DFT results

Zn2AuPt2 in P4/mbm by r²SCAN → EFG V_zz (Zn) -5.26 ×10²¹ V/m², (V_xx − V_yy)/V_zz at the Zn site 0.81, absolute value of eQV_zz/h at the zinc nucleus 15.5 MHz, highest-frequency Zn NQR line 4.24 MHz
MoGdBa2O6 in C2/m by r2SCAN+U → EFG V_zz (Ba) 3.86 ×10²¹ V/m², (V_xx − V_yy)/V_zz at the Ba site 0.28, absolute value of eQV_zz/h at the barium nucleus 22.0 MHz, highest-frequency Ba NQR line 11.2 MHz, EFG V_zz (Gd) 6.59 ×10²¹ V/m², (V_xx − V_yy)/V_zz at the Gd site 0.10
Ta3Cs2Cl9 in C2/m by r2SCAN+rVV10 → EFG V_zz (Cs) -7.99 ×10²¹ V/m², (V_xx − V_yy)/V_zz at the Cs site 0.22, absolute value of eQV_zz/h at the cesium nucleus 0.663 MHz, highest-frequency Cs NQR line 0.141 MHz
ZnNiTi2 in P4/mmm by r²SCAN → EFG V_zz (Ti) -0.19 ×10²¹ V/m², (V_xx − V_yy)/V_zz at the Ti site 0.00, absolute value of eQV_zz/h at the titanium nucleus 1.13 MHz, highest-frequency Ti NQR line 0.243 MHz, EFG V_zz (Ni) -0.13 ×10²¹ V/m², (V_xx − V_yy)/V_zz at the Ni site 0.00
La6TeSe3S2 in C2/m by r2SCAN+rVV10 → EFG V_zz (Te) 1.82 ×10²¹ V/m², (V_xx − V_yy)/V_zz at the Te site 0.27, EFG V_zz (S) -0.42 ×10²¹ V/m², (V_xx − V_yy)/V_zz at the S site 0.39, absolute value of eQV_zz/h at the sulfur nucleus 0.699 MHz, highest-frequency S NQR line 0.359 MHz
CrCdNaCl6 in P-31c by r2SCAN+U+rVV10 → EFG V_zz (Cr) -0.075 ×10²¹ V/m², (V_xx − V_yy)/V_zz at the Cr site 0.07, absolute value of eQV_zz/h at the chromium nucleus 0.271 MHz, highest-frequency Cr NQR line 0.136 MHz, EFG V_zz (Cl) -11.0 ×10²¹ V/m², (V_xx − V_yy)/V_zz at the Cl site 0.83
SnNa2H2F8 in C2/m by r²SCAN → EFG V_zz (Na) -0.48 ×10²¹ V/m², (V_xx − V_yy)/V_zz at the Na site 0.11, absolute value of eQV_zz/h at the sodium nucleus 1.21 MHz, highest-frequency Na NQR line 0.604 MHz, EFG V_zz (Sn) 7.02 ×10²¹ V/m², (V_xx − V_yy)/V_zz at the Sn site 0.09
ScRbHBP2O9 in P-1 by r²SCAN → EFG V_zz (B) 0.32 ×10²¹ V/m², (V_xx − V_yy)/V_zz at the B site 0.20, absolute value of eQV_zz/h at the boron nucleus 0.309 MHz, highest-frequency B NQR line 0.156 MHz
Ni2Mg5Y in Immm by r²SCAN → EFG V_zz (Y) 8.96 ×10²¹ V/m², (V_xx − V_yy)/V_zz at the Y site 0.06, EFG V_zz (Ni) -0.99 ×10²¹ V/m², (V_xx − V_yy)/V_zz at the Ni site 0.86, absolute value of eQV_zz/h at the nickel nucleus 3.86 MHz, highest-frequency Ni NQR line 2.16 MHz
Cu2RbCs3P2 in Pm by r2SCAN+rVV10 → EFG V_zz (Rb) -1.80 ×10²¹ V/m², (V_xx − V_yy)/V_zz at the Rb site 0.20, absolute value of eQV_zz/h at the rubidium nucleus 5.81 MHz, highest-frequency Rb NQR line 2.93 MHz, EFG V_zz (Cu) -10.8 ×10²¹ V/m², (V_xx − V_yy)/V_zz at the Cu site 0.12
AgSc6Te2 in P-62m by r²SCAN → EFG V_zz (Ag) 11.6 ×10²¹ V/m², (V_xx − V_yy)/V_zz at the Ag site 0.00, EFG V_zz (Te) -7.91 ×10²¹ V/m², (V_xx − V_yy)/V_zz at the Te site 0.00
MnMg4O5 in C2/m by r2SCAN+U → EFG V_zz (Mn) 1.20 ×10²¹ V/m², (V_xx − V_yy)/V_zz at the Mn site 0.31, absolute value of eQV_zz/h at the manganese nucleus 9.59 MHz, highest-frequency Mn NQR line 2.82 MHz
InZrY2N in P4/mmm by r²SCAN → EFG V_zz (In) -4.42 ×10²¹ V/m², (V_xx − V_yy)/V_zz at the In site 0.00, absolute value of eQV_zz/h at the indium nucleus 82.5 MHz, highest-frequency In NQR line 13.7 MHz, EFG V_zz (N) -1.72 ×10²¹ V/m², (V_xx − V_yy)/V_zz at the N site 0.00
C18H28F6O6Zn in P-1 by r2SCAN+rVV10 → EFG V_zz (Zn) -4.29 ×10²¹ V/m², (V_xx − V_yy)/V_zz at the Zn site 0.78, absolute value of eQV_zz/h at the zinc nucleus 12.6 MHz, highest-frequency Zn NQR line 3.47 MHz
CrAc2TeO8 in P-1 by r²SCAN → EFG V_zz (Cr) 8.19 ×10²¹ V/m², (V_xx − V_yy)/V_zz at the Cr site 0.35, absolute value of eQV_zz/h at the chromium nucleus 29.7 MHz, highest-frequency Cr NQR line 15.2 MHz, EFG V_zz (Ac) -22.7 ×10²¹ V/m², (V_xx − V_yy)/V_zz at the Ac site 0.12
YbCsP2O7 in P2_1/c by r²SCAN → EFG V_zz (Cs) -6.72 ×10²¹ V/m², (V_xx − V_yy)/V_zz at the Cs site 0.53, absolute value of eQV_zz/h at the cesium nucleus 0.558 MHz, highest-frequency Cs NQR line 0.116 MHz
VTlCs2Se4 in I-42m by r2SCAN+rVV10 → EFG V_zz (Cs) -11.3 ×10²¹ V/m², (V_xx − V_yy)/V_zz at the Cs site 0.67, absolute value of eQV_zz/h at the cesium nucleus 0.939 MHz, highest-frequency Cs NQR line 0.192 MHz, EFG V_zz (Tl) -13.6 ×10²¹ V/m², (V_xx − V_yy)/V_zz at the Tl site 0.00
FeMgGeO4 in Imma by r2SCAN+U → EFG V_zz (Ge) 0.30 ×10²¹ V/m², (V_xx − V_yy)/V_zz at the Ge site 0.33, absolute value of eQV_zz/h at the germanium nucleus 1.40 MHz, highest-frequency Ge NQR line 0.232 MHz
Zn3CuPd in Pnma by r²SCAN → EFG V_zz (Pd) -0.99 ×10²¹ V/m², (V_xx − V_yy)/V_zz at the Pd site 0.91, absolute value of eQV_zz/h at the palladium nucleus 15.8 MHz, highest-frequency Pd NQR line 4.24 MHz, EFG V_zz (Cu) 1.97 ×10²¹ V/m², (V_xx − V_yy)/V_zz at the Cu site 0.23
AlNbFe2 in P4/mmm by r²SCAN → EFG V_zz (Fe) -1.51 ×10²¹ V/m², (V_xx − V_yy)/V_zz at the Fe site 0.79, EFG V_zz (Nb) 2.81 ×10²¹ V/m², (V_xx − V_yy)/V_zz at the Nb site 0.00, absolute value of eQV_zz/h at the niobium nucleus 21.7 MHz, highest-frequency Nb NQR line 3.62 MHz
MgLa8 in I4/mmm by r²SCAN → EFG V_zz (Mg) 0.25 ×10²¹ V/m², (V_xx − V_yy)/V_zz at the Mg site 0.00, absolute value of eQV_zz/h at the magnesium nucleus 1.19 MHz, highest-frequency Mg NQR line 0.358 MHz
Mn2ZnTe4 in Fd-3m by r2SCAN+rVV10 → EFG V_zz (Zn) 0.00 ×10²¹ V/m², EFG V_zz (Mn) 0.25 ×10²¹ V/m², (V_xx − V_yy)/V_zz at the Mn site 0.00, absolute value of eQV_zz/h at the manganese nucleus 1.98 MHz, highest-frequency Mn NQR line 0.595 MHz, EFG V_zz (Te) 5.75 ×10²¹ V/m²
BeBa2P2 in Ibam by r2SCAN+rVV10 → EFG V_zz (Ba) -5.73 ×10²¹ V/m², (V_xx − V_yy)/V_zz at the Ba site 0.46, absolute value of eQV_zz/h at the barium nucleus 32.7 MHz, highest-frequency Ba NQR line 16.9 MHz, EFG V_zz (Be) -0.005 ×10²¹ V/m², (V_xx − V_yy)/V_zz at the Be site 0.30
Co2Mn in Fd-3m by r²SCAN → EFG V_zz (Mn) 0.00 ×10²¹ V/m², EFG V_zz (Co) -2.04 ×10²¹ V/m², (V_xx − V_yy)/V_zz at the Co site 0.00, absolute value of eQV_zz/h at the cobalt nucleus 20.7 MHz, highest-frequency Co NQR line 4.44 MHz
Nd(HCO2)3 in R3m by r²SCAN → EFG V_zz (H) 2.39 ×10²¹ V/m², (V_xx − V_yy)/V_zz at the H site 0.06, absolute value of eQV_zz/h at the hydrogen nucleus 0.165 MHz, highest-frequency H NQR line 0.127 MHz, EFG V_zz (C) 4.48 ×10²¹ V/m², (V_xx − V_yy)/V_zz at the C site 0.61
PdAg2Rb2Cl6 in C2/m by r2SCAN+rVV10 → EFG V_zz (Rb) -3.20 ×10²¹ V/m², (V_xx − V_yy)/V_zz at the Rb site 0.76, absolute value of eQV_zz/h at the rubidium nucleus 10.3 MHz, highest-frequency Rb NQR line 5.65 MHz, EFG V_zz (Ag) 11.8 ×10²¹ V/m², (V_xx − V_yy)/V_zz at the Ag site 1
KHg2MnCl8 in P-1 by r2SCAN+U+rVV10 → EFG V_zz (K) -1.34 ×10²¹ V/m², (V_xx − V_yy)/V_zz at the K site 0.59, absolute value of eQV_zz/h at the potassium nucleus 1.96 MHz, highest-frequency K NQR line 1.04 MHz
Na2MnC2O6 in R-3 by r2SCAN+U → EFG V_zz (Na) 0.143 ×10²¹ V/m², (V_xx − V_yy)/V_zz at the Na site 0.00, absolute value of eQV_zz/h at the sodium nucleus 0.361 MHz, highest-frequency Na NQR line 0.180 MHz, EFG V_zz (Mn) -0.88 ×10²¹ V/m², (V_xx − V_yy)/V_zz at the Mn site 0.01
La5Ge2Si in I4/mcm by r²SCAN → EFG V_zz (Ge) 9.86 ×10²¹ V/m², (V_xx − V_yy)/V_zz at the Ge site 0.44, absolute value of eQV_zz/h at the germanium nucleus 46.7 MHz, highest-frequency Ge NQR line 7.66 MHz, (V_xx − V_yy)/V_zz at the Si site 0.00
AcOBr in P4/nmm by r²SCAN → EFG V_zz (Br) -1.18 ×10²¹ V/m², (V_xx − V_yy)/V_zz at the Br site 0.00, absolute value of eQV_zz/h at the bromine nucleus 8.81 MHz, highest-frequency Br NQR line 4.40 MHz
Zr4In5Al2 in P2/m by r²SCAN → EFG V_zz (Al) 1.18 ×10²¹ V/m², (V_xx − V_yy)/V_zz at the Al site 0.86, absolute value of eQV_zz/h at the aluminum nucleus 4.18 MHz, highest-frequency Al NQR line 1.13 MHz
KLiSr2Cl6 in R3 by r2SCAN+rVV10 → EFG V_zz (K) 1.01 ×10²¹ V/m², (V_xx − V_yy)/V_zz at the K site 0.00, absolute value of eQV_zz/h at the potassium nucleus 1.48 MHz, highest-frequency K NQR line 0.738 MHz, EFG V_zz (Li) 0.00 ×10²¹ V/m²